First-principles data

Formula & Symmetry & System & Theory & Remark & Result \\
\hline
triclinic silver palladium fluoride Ag₅Pd₂F₁₂ & P-1 & - & r²SCAN & - & mean Bader charge (Ag) 0.93 e; mean Bader charge (Pd) 1.55 e; mean Bader charge (F) -0.64 e \\
tetragonal palladium selenide PdSe & P4₂/mbc & N_Se, Wyckoff site 8g, x = 0.4, y = 0.9, z = 0.25, growth conditions minimizing the defect's E_form & r2SCAN with HSE06 band edges & - & formation energy with Fermi level at valence band top (charge +1) 3.24 eV; formation energy with Fermi level at valence band top (charge 0) 3.77 eV; formation energy with Fermi level at valence band top (charge -1) 4.43 eV \\
KRbSn2O3 & R-3m & - & r²SCAN & - & volume 22.3 Å³/atom \\
monoclinic Ag₂CsGaRb₂S₃Se & P2₁/c & - & r²SCAN & - & shear modulus 6 GPa; Young's modulus 16 GPa \\
orthorhombic thallium titanium vanadium oxide TlTiVO₅ & P2₁2₁2₁ & - & r2SCAN+U & - & bulk modulus 67 GPa \\
monoclinic thallium dysprosium actinium telluride Tl₃DyAc₂Te₆ & C2/m & - & r2SCAN+rVV10 & 4f levels left out & energy above hull 26 meV/atom; density 7.31 g/cm³; formation energy with spin-orbit coupling -1.242 eV/atom \\
tetragonal Mg-Nb-Pt compound MgNbPt₂ & P4/mmm & - & HSE06 & - & density of states within about 0.4 eV of the Fermi level 0.301 states/eV per atom \\
cubic holmium iridium germanide Ho₄Ir₇Ge₆ & Im-3m & - & r²SCAN & - & mean Bader basin volume (Ho) 14.0 Å³; mean Bader basin volume (Ir) 19.9 Å³; mean Bader basin volume (Ge) 15.6 Å³ \\
orthorhombic titanium platinum nitride Ti₃PtN & Pmmm & - & r²SCAN & - & volume 13.5 Å³/atom \\
monoclinic potassium plutonium zirconium selenide K₂Pu₂ZrSe₆ & C2/m & - & r2SCAN+rVV10 & - & energy of formation -1.75 eV/atom \\
monoclinic Ge₄N₄OS & Cm & - & r²SCAN & doubtful: two programs disagree under PBEsol & energy of formation -0.46 eV/atom \\
NaAg3O2 & Ibam & - & r²SCAN & - & nearest neighbours (Ag–O) 2.10 Å; nearest neighbours (Na–O) 2.28 Å \\
tetragonal CSbY₃ & P4/mbm & - & r²SCAN & - & absorption of a small sphere in water (400 to 700 nm) 18 μm²/μm³; absorption of a small sphere in water (700 to 1350 nm) 8.5 μm²/μm³ \\
rhombohedral thallium dysprosium sulfide TlDyS₂ & R-3m & - & r2SCAN+rVV10 & - & shear modulus 30.7 GPa; Young's modulus 77.2 GPa; Poisson ratio 0.26; density 6.98 g/cm³; hydrostatic bulk modulus 53.5 GPa; universal anisotropy index 0.63 \\
monoclinic KRbS₂SiTe & C2/m & - & r2SCAN+rVV10 & - & electron density of states mass 1.2 m_e; effective density of conduction states at 300 K 3.3e+19 per cm³; distance to the next conduction band 0.75 eV; hole mass 1.9 m_e; hole density of states mass 3.9 m_e; effective density of valence states at 300 K 2e+20 per cm³ \\
monoclinic scandium titanium oxide Sc₂Ti₂O₇ & C2/m & - & r²SCAN & - & density 3.43 g/cm³; cohesive energy 6.95 eV/atom \\